Calculated properties

Crystal; Space group; Method; Result
C5H9NO2PbS; #4; r²SCAN+rVV10; "occupation n_3p per S atom 4.4; barycentre of the filled part of the S 3p band referenced to the valence band edge E_v -1.67 eV"
Cl5GeSrTl; #15; r²SCAN+rVV10; "occupation n_3p per Cl atom 5.5; barycentre of the filled part of the Cl 3p band referenced to the valence band edge E_v -2.22 eV"
C11H16O2; P21; r²SCAN+rVV10; "occupation n_2p per C atom 2.9; barycentre of the filled part of the C 2p band referenced to the valence band edge E_v -4.02 eV; occupation n_1s per H atom 0.7; barycentre of the filled part of the H 1s band referenced to the valence band edge E_v -4.76 eV; occupation n_2p per O atom 4.8; barycentre of the filled part of the O 2p band referenced to the valence band edge E_v -3.38 eV"
Cs2S3Sn; #12; r²SCAN+rVV10; "occupation n_5p per Cs atom 6.0; barycentre of the filled part of the Cs 5p band referenced to the valence band edge E_v -7.26 eV; occupation n_5s per Sn atom 1.2; barycentre of the filled part of the Sn 5s band referenced to the valence band edge E_v -7.70 eV; occupation n_5p per Sn atom 2.0; occupation n_3p per S atom 4.9"
CMn6W6; #227; r²SCAN; "occupation n_5d per W atom 5.0; band center ε_5d − E_F of occupied W states -3.02 eV; occupation n_3d per Mn atom 5.8; band center ε_3d − E_F of occupied Mn states -2.63 eV; occupation n_2p per C atom 3.3; band center ε_2p − E_F of occupied C states -5.51 eV"
AgAl2Au4Zn; #166; r²SCAN; "occupation n_4d per Ag atom 9.8; band center ε_4d − E_F of occupied Ag states -5.18 eV; occupation n_5d per Au atom 9.7; band center ε_5d − E_F of occupied Au states -5.46 eV; occupation n_3d per Zn atom 10; band center ε_3d − E_F of occupied Zn states -8.15 eV"
NpS4Zr; #12; r²SCAN+rVV10; "occupation n_6d per Np atom 2.3; occupation n_5f per Np atom 3.9; barycentre of the filled part of the Np 5f band referenced to the valence band edge E_v -0.60 eV; occupation n_4d per Zr atom 2.5; occupation n_3p per S atom 4.5; barycentre of the filled part of the S 3p band referenced to the valence band edge E_v -2.14 eV"
AgAu5Bi; #123; r²SCAN; "occupation n_6p per Bi atom 3.3; band center ε_6p − E_F of occupied Bi states -3.35 eV"
Al2Hf6Zn; #189; r²SCAN; "occupation n_5d per Hf atom 3.1; band center ε_5d − E_F of occupied Hf states -1.55 eV; occupation n_3d per Zn atom 9.9; band center ε_3d − E_F of occupied Zn states -7.47 eV; occupation n_3p per Al atom 2.4; band center ε_3p − E_F of occupied Al states -2.35 eV"
Ba2LaInSe5; Cmc21; r²SCAN+rVV10; "occupation n_5p per Ba atom 6.0; barycentre of the filled part of the Ba 5p band referenced to the valence band edge E_v -12.10 eV; occupation n_5d per La atom 1.8; occupation n_4f per La atom 0.2; barycentre of the filled part of the La 4f band referenced to the valence band edge E_v -0.81 eV; occupation n_5s per In atom 1.0"
Al6Cu5Rh; #65; r²SCAN; "occupation n_4d per Rh atom 8.6; band center ε_4d − E_F of occupied Rh states -3.61 eV; occupation n_3d per Cu atom 9.7; band center ε_3d − E_F of occupied Cu states -4.43 eV; occupation n_3p per Al atom 2.5; band center ε_3p − E_F of occupied Al states -4.76 eV"
In12Ir6Sr; #166; r²SCAN; "occupation n_5d per Ir atom 8.2; band center ε_5d − E_F of occupied Ir states -2.23 eV; occupation n_5s per In atom 1.1; band center ε_5s − E_F of occupied In states -5.84 eV; occupation n_5p per In atom 2.0; band center ε_5p − E_F of occupied In states -3.48 eV"
In4MgPd; #140; r²SCAN; "occupation n_4d per Pd atom 9.3; band center ε_4d − E_F of occupied Pd states -3.52 eV; occupation n_5s per In atom 1.2; band center ε_5s − E_F of occupied In states -5.20 eV; occupation n_5p per In atom 2.1; band center ε_5p − E_F of occupied In states -3.19 eV"
Au5Ca4Y; #123; r²SCAN; "occupation n_4d per Y atom 2.3; band center ε_4d − E_F of occupied Y states -2.71 eV; occupation n_5d per Au atom 9.8; band center ε_5d − E_F of occupied Au states -4.80 eV"